* Be3Mn4Ge3O12Se in P-43n, cubic: HSE sizes of the largest moments within atomic spheres (Mn) 4.11 μB
* Sc5Ir3 in P-1, Hf substituting for Sc (site 2 of 3), 1 in 20: r²SCAN lattice constant a 5.855 Å, lattice constant b 7.446 Å, lattice constant c 7.842 Å, mean distance from the doped site to its 5 nearest neighbours 2.753 Å, change in volume per atom 0.013 %
* Mg2CdBr6·12H2O in R-3, rhombohedral: r²SCAN+rVV10 elastic constant (C15) -1.5 GPa
* BaCe2ZnP4 in Cmcm, orthorhombic: r²SCAN+rVV10 hole mass (along c) 0.98 m_e, hole mass (along a) 2.3 m_e, hole mass (along b) 4.2 m_e
* Ba2ScMg2Bi4 in C2/m, monoclinic: r²SCAN+rVV10 states at the Fermi level per eV per atom of its element (Ba 5d) 0.072, states at the Fermi level per eV per atom of its element (Sc 3d) 0.29, states at the Fermi level per eV per atom of its element (Bi 6s) 0.005, states at the Fermi level per eV per atom of its element (Bi 6p) 0.23
* HfPdGe2 in P4/mmm, tetragonal: GGA-PBEsol resistivity times mean free path, ρλ (mean over directions) 9.169 10⁻¹⁶ Ω m², resistivity times mean free path, ρλ (in the basal plane) 11.04 10⁻¹⁶ Ω m², resistivity times mean free path, ρλ (along c) 6.848 10⁻¹⁶ Ω m², Poisson's ratio (Hill average) 0.422
* PbSn3Te4 in Pm-3m, cubic: r²SCAN+rVV10 calculated band gap 0.1 eV
* W2Ni5Ir2 in P-1: r²SCAN states at Fermi level with spin-orbit coupling 0.81 per eV per atom, cohesive energy with spin-orbit coupling 5.72 eV/atom
* Al0.5625In0.4375P/GaP0.25As0.75 heterojunction, strained to GaAs (001): HSE06+SOC hole barrier from the first layer into the second -0.733 eV, calculated first layer's gap 2.18 eV, calculated second layer's gap 1.51 eV
* C10H6B2N4F4 in C2/m, monoclinic: r²SCAN+rVV10 mean Bader basin volume (C) 12.0 Å³, mean Bader basin volume (H) 5.6 Å³, mean Bader basin volume (B) 1.2 Å³, mean Bader basin volume (N) 10.7 Å³, mean Bader basin volume (F) 16.1 Å³
* Ti12AgZn3 in P4/mmm, tetragonal, Li substitutional on Zn (site 1 of 2), 1 in 6: BEEF-vdW density of states within about 0.4 eV of the Fermi level 1.416 states/eV per atom
* SiH2Br2 in C2/c, monoclinic, at 4 GPa: rVV10 volume 17 Å³/atom
* β-gallium(III) oxide, interstitial Fe (Fe_i) diffusion, +2 charge state, unpaired electrons: 4: r²SCAN (remark: this method missed its lab check) migration barrier (along [0 1 0]) 0.28 eV
* Y6SbAs2Te3 in C2/m, monoclinic: r²SCAN+rVV10 formation energy -1.7 eV/atom
* F-43m AlSb (110)/R-3m KPrO2 (10-14) stack: r²SCAN+rVV10 work of separation 0.71 J/m², shortest distance across 1.74 Å, interface dipole 2.04 eV
* I-42d CuAlS2 (110)/Cmcm Ta3N5 (001) stack: r²SCAN+rVV10 work of separation 1.71 J/m², shortest distance across 1.87 Å, interface dipole 1.85 eV